Computed values

tetragonal intermetallic ZrTa4Ru5 [P4/mmm, tetragonal]; r²SCAN; E_hull: 63 meV/atom; E_coh: 7.32 eV atom⁻¹; N(EF): 0.72 per eV per atom; unrenormalised electronic heat capacity coefficient: 17.0 mJ/(mol K²); density: 13.58 g/cm³; DFT+SOC formation energy: -0.432 eV atom⁻¹